Calculated properties

wurtzite cuprous hydride, (10-10) surface, CuH-terminated, with CuH beneath, from the bulk band edges | r2SCAN meta-GGA | VBM depth below vacuum 4.57 eV